Calculated properties

- orthorhombic Y3Ir2Pt2Ga4 (Immm, #71): GGA-PBE unit cell volume 420.2 Å³, number of formula units Z 2, volume per atom 19.10 Å³
- rhombohedral CoMnFe2O6 (R3, #146): r²SCAN+U volume of the conventional unit cell (hexagonal axes) 296.7 Å³, number of formula units Z 3
- monoclinic Cs2Mg3SnP4 (Cm, #8): r²SCAN volume of the unit cell (20 atoms) 561.2 Å³, volume per atom 28.06 Å³
- cubic Bi3AlN4 (P-43m, #215): GGA-PBE volume of the conventional unit cell 145.4 Å³, number of atoms in the cell 8, volume per atom 18.17 Å³
- cubic K2CuBiCl6 (Fm-3m, #225): GGA-PBEsol volume of the unit cell 1079 Å³, number of formula units Z 4, volume per atom 26.97 Å³
- monoclinic CaY2Se4 (P2/m, #10): r²SCAN unit cell volume (Z = 1) 198.9 Å³
- tetragonal CuAgAl2S4 (I-4, #82): PET-OMat-S (machine-learned potential) cell volume 321.6 Å³, number of atoms in the cell 16, volume per atom 20.10 Å³
- WMo3S4Se4 (Pm): GFN1-xTB (tight binding) (remark: doubtful: it relaxed to a cell whose proportions differ from the given one's by over 8%) cell volume 222.9 Å³, number of atoms in the cell 12, volume per atom 18.57 Å³
- MgCdZn2Te4 (R3m): r²SCAN cell volume (hexagonal axes) 755.2 Å³, number of formula units Z 3
- monoclinic Bi3GeVMoO12 (P21/m, #11): r²SCAN unit cell volume 560.2 Å³, number of atoms in the cell 36, volume per atom 15.56 Å³
- orthorhombic InS (Pnma, #62): r²SCAN unit-cell volume 187.5 Å³, number of atoms in the cell 8
- MnRh3Ge2 (P63/mmc): r²SCAN unit-cell volume (Z = 2) 174.4 Å³
- tetragonal CrRh3Zn2 (P4/mmm, #123): MACE-MPA-0 (machine-learned potential) conventional cell volume (Z = 1) 82.70 Å³
- Sn7C (Cm): LDA cell volume (16 atoms) 443.3 Å³, volume per atom 27.71 Å³
- triclinic C7H8O2S (P-1, #2): r²SCAN+D3(BJ) conventional cell volume (Z = 2) 340.9 Å³
- tetragonal KCoO2 (P4/nmm, #129): r²SCAN (remark: not the ground state) cell volume V 114.7 Å³, number of formula units Z 2